Calculated properties

crystal; symmetry; functional; result
BSeS; P-1, triclinic; r²SCAN+rVV10; "C44 9.7 GPa; C55 21.7 GPa; C66 5.1 GPa; C14 -3.3 GPa; C15 -5.9 GPa; C16 0.3 GPa"
PuPt; Cmcm, orthorhombic; DFT (r2SCAN); "C44 38.0 GPa; C55 41.4 GPa; C66 21.2 GPa"
Lu2CoB6; Pbam, orthorhombic; DFT (r2SCAN); "C11 493 GPa; C12 74.1 GPa; C13 74.2 GPa; C22 504 GPa; C23 65.2 GPa; C33 353 GPa"
Zr3Rh2Ga4; P-6, hexagonal; DFT (r2SCAN); "C11 217 GPa; C12 89.8 GPa; C13 134 GPa; C33 165 GPa; C44 83.9 GPa"
VNi5; Cmmm, orthorhombic; DFT (r2SCAN); "C44 139 GPa; C55 149 GPa; C66 142 GPa"
Sr4PdCu3; Pmm2; DFT (r2SCAN); "C11 54.6 GPa; C12 23.3 GPa; C13 22.4 GPa; C22 60.6 GPa; C23 22.7 GPa; C33 37.4 GPa"
IrPdSn2; Pmc21; DFT (r2SCAN); "C11 159 GPa; C12 82.1 GPa; C13 124 GPa; C22 110 GPa; C23 111 GPa; C33 237 GPa"
Y3TaN4; Cmmm, orthorhombic; DFT (r2SCAN); "C11 399 GPa; C12 101 GPa; C13 133 GPa; C22 445 GPa; C23 92.1 GPa; C33 388 GPa"
TiGeF6; Fm-3m, cubic; r²SCAN+U; "C11 142 GPa; C12 28.3 GPa; C44 6.9 GPa"
Dy8Rh5C12; C2/m, monoclinic; DFT (r2SCAN); "C44 61.1 GPa; C55 78.5 GPa; C66 54.4 GPa; C15 -28.5 GPa; C25 8.2 GPa; C35 -34.1 GPa"
C8H10Cl2N6Zn; C2/c, monoclinic; r²SCAN+rVV10; "C11 21.5 GPa; C12 6.1 GPa; C13 7.6 GPa; C22 20.0 GPa; C23 12.8 GPa; C33 33.4 GPa"
CrNi2Pd; P4/mmm; DFT (r2SCAN); "C11 255 GPa; C12 136 GPa; C13 140 GPa; C33 239 GPa; C44 123 GPa; C66 112 GPa"
Ti8ON4; P-4m2, tetragonal; DFT (r2SCAN); "C11 323 GPa; C12 213 GPa; C13 131 GPa; C33 327 GPa; C44 115 GPa; C66 65.5 GPa"
SnW3(PO4)6; P1, triclinic; r²SCAN+U; "C45 1.1 GPa; C46 1.2 GPa; C56 -5.8 GPa"
CuPdP2O7; C2/c, monoclinic; DFT (r2SCAN); "C11 170 GPa; C12 41.1 GPa; C13 45.1 GPa; C22 69.2 GPa; C23 60.8 GPa; C33 87.2 GPa"
NiTiO3; P1; r²SCAN+U; "C44 90.1 GPa; C55 84.0 GPa; C66 94.1 GPa; C14 -1.1 GPa; C15 -4.5 GPa; C16 -10.1 GPa"
Hf10Ga6C; P-31m, trigonal; DFT (r2SCAN); "C11 266 GPa; C12 91.4 GPa; C13 72.7 GPa; C33 213 GPa; C44 82.1 GPa; C15 13.8 GPa"
Ti3Fe2Zn; P4/mmm, tetragonal; DFT (r2SCAN); "C11 205 GPa; C12 66.3 GPa; C13 81.1 GPa; C33 204 GPa; C44 68.3 GPa; C66 75.1 GPa"
BaNi(PO4)2; C2/m; r²SCAN+U; C46 -2.4 GPa
Ca2Co2Sn2C; C2/m, monoclinic; DFT (r2SCAN); C46 4.9 GPa
BaGeF6; Fm-3m; DFT (r2SCAN); "C11 117 GPa; C12 10.4 GPa; C44 4.6 GPa"
Sc6C2OS3; C2/m, monoclinic; DFT (r2SCAN); "C11 257 GPa; C12 71.9 GPa; C13 73.0 GPa; C22 259 GPa; C23 73.2 GPa; C33 250 GPa"
Pt4Cu3Al; I4/mmm, tetragonal; DFT (r2SCAN); "C11 302 GPa; C12 164 GPa; C13 195 GPa; C33 228 GPa; C44 102 GPa; C66 99.8 GPa"
Fe8Co2Si; C2/m, monoclinic; DFT (r2SCAN); "C44 128 GPa; C55 116 GPa; C66 135 GPa; C15 41.8 GPa; C25 3.2 GPa; C35 -40.4 GPa"